Simulation summary

TaVBr₆ (tantalum vanadium bromide) (P3̄1m, trigonal) by r²SCAN+U+rVV10 -> m_h* (ab plane) 8.0 m_e, m_h* (∥ c) 0.45 m_e